Simulation summary

r2SCAN meta-GGA run on Ti₃CrS₆ (R3̄) finished: volume = 17.7 Å³ per atom
r2SCAN meta-GGA run on ordered In₀.₂Al₀.₈Sb (I4̄m2) finished: lattice constant a = 4.421 Å, lattice constant c = 31.24 Å, density = 4.523 g/cm³, mean distance to the nearest neighbour = 2.693 Å, shortest distance from Sb to its first shell of neighbours = 2.675 Å, longest distance from Sb to its first shell of neighbours = 2.803 Å
r2SCAN meta-GGA run on AuIrBa₂ (P2₁/m) finished: bulk modulus = 38 GPa
r2SCAN+rVV10 run on MnPS₃ (C2/m), evaluated at temperature T = 600 K finished: cubic forces at classical thermal displacements percent of harmonic = 23, four phonon percent of heat carrying phonons scattering = 13, tunnelling percent of conductivity = 9
r2SCAN meta-GGA run on LaNi9Ge2 (I41/amd) finished: interband ε2 (3 eV) = 9.4, interband ε2 (5 eV) = 7.0
r2SCAN meta-GGA run on GaCd₂AgSe₄ (I4̄) finished: energy of formation = -0.64 eV per atom
r2SCAN+rVV10 run on Zn₄CdTe₄Se (Imm2) finished: isochoric specific heat at 298 K = 0.249 J/(g K)
HSE06 hybrid DFT run on Al₂Se₅ (I4/m), using the In₂Se₅ cell parameters finished: calculated smallest direct gap = 2.363 eV